tetragonal ordered CdTe0.5S0.5 (space group P-4m2, No. 115); HSE06 with spin-orbit coupling where it matters, averaged at 300 K, over all directions; mean hole mass in HSE06 0.40 mₑ
SrRh2As2 (space group I4/mmm); r2SCAN; unscreened plasma energy of free electrons 4.10 eV; least unscreened plasma energy over polarisations 4.02 eV; lowest plasmon 15.64 eV; sunlight absorbed by an opaque piece 49 %; daylight through a 10 nm film 34 %; width of hyperbolic range 0.00 eV
monoclinic Ni3 Pt2 Ta2 (space group C2/m, No. 12); r2SCAN; field gradient Vzz (Ta) -7.82 ×10²¹ V/m²; quadrupole coupling size (Ta) 599 MHz; highest NQR line (Ta) 128 MHz
tetragonal Ag1 As4 Pt3 Sr2 (space group P-4m2, No. 115); r2SCAN; mean Bader basin volume (Sr) 18.1 Å³; mean Bader basin volume (Pt) 23.3 Å³; mean Bader basin volume (Ag) 19.0 Å³; mean Bader basin volume (As) 19.8 Å³
monoclinic Ba1 Pt2 Sr1 Zn3 (space group Cm, No. 8), lattice fixed to that of BaSrPt2Al3; HSEsol; density of states within about 0.2 eV of the Fermi level 0.442 states/eV per atom
monoclinic As1 Ba3 Br2 Sb1 Sr1 (space group Pm, No. 6); HSE06; energy of mixing from Sr4AsSbBr2 and Ba4AsSbBr2 in the P2/m structure 7.251 meV/atom
orthorhombic Co2 Cr1 Pt3 (space group Cmmm, No. 65); r2SCAN; nearest neighbours (Co–Pt) 2.65 Å; nearest neighbours (Cr–Pt) 2.69 Å
trigonal Pd7 Pt4 Rh1 (space group P-3m1, No. 164); r2SCAN; net moment 0.4 μB/atom
tetragonal Cs2 F5 Pt1 (space group P4/mmm, No. 123); PET-MAD-S 1.6 (machine-learned potential); elastic constant C44 10.77 GPa; Poisson's ratio (Hill average) 0.274; longitudinal speed of sound in a polycrystal 2.758 km/s; transverse speed of sound in a polycrystal 1.538 km/s; elastic Debye temperature 181.4 K
(001) orthorhombic Co1 Ge1 V1 surface (space group Pnma, No. 62), terminated by Co over Co and, on the other side, terminated by Ge over V; r2SCAN; mean surface energy 2.26 J/m²; mean tensile surface stress averaged over directions 1.3 N/m
cubic Ca3 Cu1 Sr1 (space group Pm-3m, No. 221), lattice fixed to that of SrCa3Pt; r2SCAN; Drude plasma energy (mean over directions) 3.246 eV; resistivity times mean free path, ρλ (mean over directions) 20.83 10⁻¹⁶ Ω m²
cubic Al1 Ba2 O6 Ru1 (space group Fm-3m, No. 225); WC (remark: not the ground state); density of states within about 0.2 eV of the Fermi level 0.229 states/eV per atom; spin polarisation near the Fermi level 47.23 %; largest spin moment on one atom 1.513 μB
quartz-type germanium dioxide, complex formed by O-site F and Ge-site Y (F_O–Y_Ge); HSE06 (remark: the host may rearrange around F_O–Y_Ge(+2); shallow levels aren't counted); highest stable charge 2 e
orthorhombic Cu3 Ge1 S2 Se2 (space group Fmm2, No. 42); r2SCAN; nearest neighbours (Cu–S) 2.27 Å; nearest neighbours (Ge–S) 2.28 Å; nearest neighbours (Cu–Se) 2.39 Å
cubic barium stannate (space group Pm-3m, No. 221); r2SCAN; mean on site force constant (Ba) 113 N/m; mean on site force constant (Sn) 405 N/m; mean on site force constant (O) 167 N/m
monoclinic S5 Se1 Sr6 (space group C2/m, No. 12), Sr-site Li (Li_Sr), on the 8j site with fractional coordinates 0.25, 0.33, 0.75; r²SCAN+rVV10 with HSE06 band edges; emission width at 300 K (electron capture at charge 0) 0.40 eV
rhombohedral thallium antimony telluride (TlSbTe2) (space group R-3m, No. 166); r²SCAN with spin–orbit coupling; r2SCAN gap with the coupling 0.05 eV
orthorhombic C2 Rh1 Y1 (space group Amm2, No. 38); r2SCAN (remark: metallic, and in good metals electrons carry most of the heat); electronic thermal conductivity by Wiedemann Franz at 300 K 15 W/(m K); bulk over shear modulus 2.14; longitudinal sound speed 6.26 km/s; transverse sound speed 3.36 km/s; mean sound speed 3.75 km/s; Debye temperature 471 K; minimum lattice thermal conductivity 1.3 W/(m K)
R-3c Ti2O3(0001) on F-43m CdSe(110), fit 2; r²SCAN+rVV10; shortest distance across 2.42 Å; interface dipole -1.25 eV
tetragonal Hf2 O1 Ti2 (space group P4/mmm, No. 123), uniaxially strained by +2% along [110]; PET-OMAD-S (machine-learned potential); volume 16 Å³/atom
trigonal ordered HgSe0.75Te0.25 (space group P3m1, No. 156); r2SCAN; lowest optical phonon at the zone centre (negative if imaginary) 15.78 cm⁻¹
hexagonal Mg(0001) covered by cubic HfW2(111); r²SCAN+rVV10; work of separation 3.63 J/m²; shortest distance across 2.92 Å; contact potential 1.14 eV
Ti4GeSe8 (space group R-3m); r2SCAN; band centre from the Fermi level (filled shells, Se 4p) -3.47 eV
Yb4Ge3O9F6 (space group Cmcm); r2SCAN; nearest neighbours (Ge–O) 1.73 Å; nearest neighbours (Yb–F) 2.16 Å; nearest neighbours (Yb–O) 2.16 Å